When TaPdSi [Pnma] is calculated with PET-OMAD-S (machine-learned potential), the minimum optical phonon frequency ω_min at the Γ point (imaginary modes negative) is 85.90 cm-1, the orientation-averaged linear thermal expansion coefficient αL(300 K) is 10.26 ×10⁻⁶ K⁻¹, the macroscopic Grüneisen parameter at room temperature is 2.446, the Cp(300 K) is 69.21 J/(mol K) and the entropy at 298.15 K is 91.02 J/(mol K). We ran DFT (PBEsol) on MgZr₂Al [P4/mmm] and found that its minimum optical phonon frequency ω_min at the Γ point (imaginary modes negative) is 112.7 cm-1, its orientation-averaged linear thermal expansion coefficient αL(300 K) is 9.530 ×10⁻⁶ K⁻¹, its macroscopic Grüneisen parameter at room temperature is 1.221, its Cp(300 K) is 95.28 J/(mol K) and its entropy at 298.15 K is 121.16 J/(mol K).